Simulation summary

According to PET-OMAD-S (machine-learned potential), the (11-20) face of HgBiAs (R3m, rhombohedral) (slab thickness = 4.0 Å) has a surface energy σ of 0.32 J/m².

According to r2SCAN, the (1 0 1) face of KRh2P2 (I4/mmm, tetragonal) (P-terminated, with Rh beneath) has a surface energy σ of 1.03 J/m².

At the r2SCAN level, the (100) surface of TlBiS2 (C2/m) shows a surface energy σ of 0.10 J/m².

According to r2SCAN, the (0001) face of CoIr (P6_3/mmc, hexagonal) has a surface energy σ of 2.20 J/m².

At the PBEsol level, the (010) surface of Sr2AuCu (P21/m) (6.7 Å film) shows a surface energy σ of 0.68 J/m².

At the r2SCAN level, the (0 1 2) face of Ga2IrNb3O12 (P2_1/c, monoclinic) (remark: may be polar) shows a surface energy σ of 1.13 J/m².

According to r2SCAN, the (2 1 0) face of Mn3Ge (Pm-3n, cubic) has a surface energy σ of 1.25 J/m².

According to r²SCAN+rVV10, the (1 1 1) face of PdSeO4 (C2/c, monoclinic) has a surface energy σ of 0.97 J/m².

At the r2SCAN level, the (110) surface of Mg2PtSi2 (C2/m) shows a surface energy σ of 1.14 J/m².

According to r2SCAN, the (1 1 2) face of Ba2LaAgF8 (I4/mmm, tetragonal) has a surface energy σ of 0.35 J/m².

At the r²SCAN+U level, the (101) surface of Sr2NiMoO6 (I4/m) shows a surface energy σ of 1.19 J/m².

At the r2SCAN level, the (1 0 3) face of LaPt2In7 (I4/mmm, tetragonal) (terminated by a half layer of La, with In beneath) shows a surface energy σ of 0.93 J/m².

According to r²SCAN+rVV10, the (0 2 1) face of SrAs2 (P2_1/c, monoclinic) (remark: may be polar) has a surface energy σ of 0.75 J/m².

According to r2SCAN, the (1 3 1) face of Hf5NbC6 (C2/m, monoclinic) (Hf5NbC6-terminated, with Hf5NbC6 beneath) has a surface energy σ of 1.77 J/m².

At the LDA level, the (11-20) face of TaGe2 (P6_222, hexagonal) (slab thickness = 9.1 Å) (remark: doubtful: it includes the strain energy of another functional's geometry) shows a surface energy σ of 1.78 J/m².

According to r²SCAN+rVV10, the (0 0 1) face of K2Te3 (Cmc2_1, orthorhombic) has a surface energy σ of 0.28 J/m².